First-principles data

crystal & space group & method & remark & magnetic moment per formula unit [μB] \\
\hline
AuLi$_{5}$N$_{2}$ & P6/mmm, #191 & r2SCAN meta-GGA & - & 0.00 \\
AuPdCsCl$_{6}$ & F-43m, #216 & r2SCAN+rVV10 & - & 0.00 \\
Mn$_{3}$Na$_{2}$O$_{7}$ & P-1, #2 & r2SCAN+rVV10 & - & 0.00 \\
In$_{2}$Te$_{3}$ (diindium tritelluride) & Cc, #9 & r2SCAN+rVV10 & - & 0.00 \\
In$_{2}$VHf$_{3}$C$_{2}$ & P3m1, #156 & r2SCAN meta-GGA & - & 0.00 \\
SnCdAg$_{2}$Te$_{4}$ & I-4, #82 & r2SCAN+rVV10 & - & 0.00 \\
Mn3Pt4Cu & P4/mmm & MVS & not the ground state & 13.98 \\
Cr$_{2}$LuSi$_{2}$ & I4/mmm, #139 & r2SCAN meta-GGA & - & 0.00 \\
NaLiTe & P63/mmc & r2SCAN+rVV10 & - & 0.00 \\
PtRh$_{2}$La$_{3}$ & Cmcm, #63 & r2SCAN meta-GGA & - & 0.00 \\
ScNaF$_{3}$ & Cmcm, #63 & r2SCAN+rVV10 & - & 0.00 \\
Ni$_{3}$Co$_{7}$Fe$_{2}$ & Cm, #8 & HSE06 hybrid DFT & another spin order may be lower & 21.86 \\
AgSiTe$_{2}$ & P4/nmm, #129 & r2SCAN+rVV10 & - & 0.00 \\
VCsF$_{3}$ & P6$_{3}$/mmc, #194 & r2SCAN meta-GGA & - & 0.00 \\
SnLa$_{4}$Se$_{3}$ & I4/mmm, #139 & r2SCAN meta-GGA & - & 0.00 \\
Sn$_{4}$Cd$_{8}$Ge$_{3}$SiP$_{16}$ & I-4, #82 & r2SCANh & - & 0.00 \\
NbBO$_{4}$ & I4$_{1}$/amd, #141 & r2SCAN meta-GGA & - & 0.00 \\
PuSb & P63/mmc & TM & another spin order may be lower & 5.01 \\
InPrSe$_{2}$ & Amm2, #38 & PBEsol+SOC & another spin order may be lower & 2.05 \\
AlZnFeCr & P4mm, #99 & SCAN & another spin order may be lower & 5.27 \\
Dy$_{2}$NaRbO$_{4}$ & P6$_{3}$mc, #186 & r2SCAN meta-GGA & 4f moments left out & 0.00 \\
ReBaO$_{3}$Cl$_{3}$ & Pc, #7 & r2SCAN+rVV10 & - & 0.00 \\
Rb5InPb8 & R-3m & r2SCAN+rVV10 & - & 0.00 \\
LiCrC$_{2}$O$_{6}$ & R-3, #148 & r2SCAN meta-GGA & the magnetic order is undecided & 3.0 \\